Computed values

Compound & Symmetry & Functional & Principal EFG component V$_{zz}$ at the Sc site [×10²¹ V/m²] & Quadrupole asymmetry parameter for scandium & Sc quadrupolar coupling constant C$_Q$ (absolute value) [MHz] & Highest pure quadrupole resonance frequency of scandium [MHz] & Quadrupole asymmetry parameter for hafnium \\
\hline
Sc$_2$HfPt$_9$ & #123 & r2SCAN & 0.15 & 0.00 & 0.794 & 0.170 & 0.00 \\